Crystal	Symmetry	Method	Result
ZnIn2GeO6	P-6m2	MACE-MPA-0 (machine-learned potential)	cell volume V 125.0 Å³; number of atoms in the cell 10
Ga₆P₂As₃Sb	Cm, No. 8	PET-MAD-S 1.6 (machine-learned potential)	cell volume V (24 atoms) 549.1 Å³
CsB(OH)₄·2H₂O	P4̄2₁c, No. 114	DFT-r2SCAN	cell volume V 312.6 Å³; number of formula units Z 2
BaAu	R-3m	DFT-r2SCAN	cell volume V (hexagonal axes) 498.6 Å³; number of atoms in the cell 12